We ran r2SCAN+rVV10 shifted to the HSE06 gap on C13H7F4N in P2_1 and found that its refractive index nb at 589 nm is 1.57, its refractive index (589 nm, nearly ⊥ bc plane) is 1.87 and its RI at 589 nm (3° from the c axis) is 2.30.

When rock-salt ZrN (spin-orbit: if heavy) is calculated with phonons alone in r2SCAN, at 300 K, the resistivity due to phonon scattering at 300 K, calculated with the r2SCAN functional and any correction for spin-orbit interaction is 14.45 μΩ cm and the electron mean free path λ at 300 K (r2SCAN, with any SOC correction) is 4.8 nm.

When NbVO5 in P4/nmm (uniaxially strained by +1.5% along [100], zero transverse strain) is calculated with r2SCAN+rVV10 (remark: doubtful), the effective mass of electrons is 1.52 m₀.

When Mn4YLa3Si4 in P4mm is calculated with DFT (r2SCAN), the DOS at EF is 0.27 per eV per atom.

When Ag2SnSe3 in Fdd2 is calculated with r2SCAN+rVV10, the K0 is 40 GPa.

When a (111)-oriented surface of GaPt7 in Fm-3m is calculated with DFT (r2SCAN), the surface energy σ is 1.58 J/m^2.

When the Ta/BeTe(110) interface is calculated with r2SCAN with HSE06 band edges (remark: this method failed a lab check: a barrier's change between two contacts on one III–V crystal; this method failed a lab check: a barrier's change between two nitrides or other such compounds on Si or Ge), the n-type barrier height is 1.13 eV and the p-type barrier height is 1.28 eV.

When Pb3B2O6 in R-3 is calculated with r2SCAN+rVV10, the shear modulus is 17 GPa and the Young's modulus of elasticity is 43 GPa.

We ran DFT (PBEsol) on K5AuO2Te in P4/mmm and found that its softest optical mode frequency at q = 0 (negative if unstable) is 59.10 cm-1, its mean electronic dielectric constant ε∞ is 3.400 and its directionally averaged long-wavelength refractive index is 1.844.

When Sc8As3PSe3 in R-3m is calculated with DFT (r2SCAN), the selenium electric field gradient (Vzz) is 0.82 ×10²¹ V/m² and the electric field gradient asymmetry η at the selenium nucleus is 0.78.

When RhVMg in I4/mmm is calculated with DFT (r2SCAN), the Fermi-level DOS projected onto V 3d orbitals (per eV per V atom) is 0.62 and the Fermi-level DOS projected onto Rh 4d orbitals (per eV per Rh atom) is 0.27.

We ran r2SCAN+rVV10 on UAgBa3S6 in R-3c and found that its shear modulus is 17.4 GPa, its Young's modulus of elasticity is 46.7 GPa, its Poisson coefficient is 0.34, its mass density is 5.28 g/cm3, its B is 49.5 GPa and its universal elastic anisotropy (AU) is 1.5.

When IrNi8Y3 in R-3m is calculated with DFT (r2SCAN), the DOS at EF is 0.75 per eV per atom.

We ran DFT (r2SCAN) on Sr3Ga3TaSi2O14 in P321 and found that its αe is 3.27, its Eb (electron polaron) is 185 meV, its polaron-renormalized electron effective mass is 1.4 m₀ and its effective longitudinal optical phonon frequency is 54 meV.

We ran r2SCAN+rVV10 on C12H8N6O2S in C2/c and found that its oxygen electric field gradient (Vzz) is 11.2 ×10²¹ V/m², its electric field gradient asymmetry η at the oxygen nucleus is 0.14, its O quadrupolar coupling constant CQ (absolute value) is 6.92 MHz, its position of the highest-frequency peak in the oxygen NQR spectrum is 2.07 MHz, its sulfur electric field gradient (Vzz) is -7.73 ×10²¹ V/m² and its electric field gradient asymmetry η at the sulfur nucleus is 0.57.

When RbKHg2Br6 in R3 is calculated with hybrid DFT (HSE06), the calculated Eg is 0.76 eV.

We ran DFT (r2SCAN) on TaTiS6 in P-1 and found that its mass density is 4.48 g/cm3, its energy relative to competing phases is 28 meV per atom and its cohesive energy is 4.81 eV per atom.

We ran PBEsol+DMFT on Cu4Ag2Ni in R3m and found that its highest long-lived on-site d-electron moment in the paramagnetic (PM) phase is 0.321 Bohr magnetons, its max. instantaneous d moment is 1.011 Bohr magnetons and its QP mass enhancement is 1.675.

When KUB2O6 in R-3 is calculated with r2SCAN+U, the total magnetic moment per atom is 0.10 μB/atom.

When SnIrY2 in P2_1/m is calculated with DFT (r2SCAN), the reflectance trough wavelength is 440 nm and the reflectance at the local minimum of the reflection spectrum is 40 %.

When ordered Cd0.25Hg0.25Zn0.5Se in P3m1 is calculated with DFT (r2SCAN), the volume per atom is 25.9 Å3/atom.

We ran r2SCAN+rVV10 on the rhombohedral Ni3Se2(10-11)/trirutile MgSb2O6(100) interface (remark: this method failed a lab check: work of separation) and found that its interface separation energy is 0.675 J/m^2.

When NaSbP2S6 in P2_1 is calculated with DFT (r2SCAN), the Pugh's ratio B/G is 1.70, the longitudinal sound velocity is 3.25 km s⁻¹, the S-wave velocity VS is 1.87 km s⁻¹, the Debye sound velocity vD is 2.07 km s⁻¹, the θ_Debye is 215 K and the minimum lattice thermal conductivity is 0.47 W/(m·K).

We ran r2SCAN+rVV10 on C14H15NOS in Pc and found that its Pugh's ratio B/G is 2.45, its longitudinal sound velocity is 3.81 km s⁻¹, its S-wave velocity VS is 1.96 km s⁻¹, its Debye sound velocity vD is 2.20 km s⁻¹, its θ_Debye is 310 K and its minimum lattice thermal conductivity is 0.97 W/(m·K).

We ran DFT (r2SCAN) on Mg3La on BP(001) and found that its interfacial energy σ is -0.04 J/m^2.

We ran r2SCAN+rVV10 on AlInMnTe4 in I-4 (for T = 300 K) and found that its phonon frequency at 50% of cumulative κ_lat (grain size 100 nm) is 33 cm-1 and its phonon frequency at 90% of cumulative κ_lat (grain size 100 nm) is 63 cm-1.

We ran r2SCAN shifted to the HSE06 gap on CuSm3GeS7 in P6_3 (remark: 4f levels left out) and found that its E_onset (direct absorption, α = 1/μm) is 3.09 eV, its calculated onset energy in excess of the band gap Eg is 0.43 eV, its E_onset (direct absorption, α = 10/μm) is 3.48 eV, its direct absorption coefficient at 589 nm is 0.00 per μm and its ideal solar cell efficiency for a 0.5 μm thick absorber with direct absorption only is 3.5 %.

We ran SCAN+rVV10 on Ca substituting for Mg (next to 1 Mg, 9 Ni, 3 Rh and 3 Y) in Mg3YRhNi7 in Cm (1 in 9) (remark: doubtful: it includes the strain energy of another functional's geometry) and found that its substitution energy E_sub is 0.18 eV.

We ran OFR2 on TiYB4 in P6/mmm and found that its formation energy is -0.84 eV per atom.

When TiMn4Pd15 in P4/mmm is calculated with DFT (r2SCAN), the titanium electric field gradient (Vzz) is -0.39 ×10²¹ V/m², the electric field gradient asymmetry η at the titanium nucleus is 0.00, the Ti quadrupolar coupling constant CQ (absolute value) is 2.34 MHz and the position of the highest-frequency peak in the titanium NQR spectrum is 0.501 MHz.

We ran hybrid DFT (HSE06) on CaAlSi in Cmcm and found that its density of states within about 0.2 eV of the Fermi energy is 0.318 states/eV per atom.

We ran DFT (r2SCAN) on Co2TaTi in P4/mmm and found that its magnitude of the Ti spin magnetic moment with spin-orbit coupling is 0.16 Bohr magnetons, its magnitude of the Ta spin magnetic moment with spin-orbit coupling is 0.16 Bohr magnetons, its magnitude of the Co spin magnetic moment with spin-orbit coupling is 1.54 Bohr magnetons and its total ms (with SOC) is 2.83 μB per formula unit.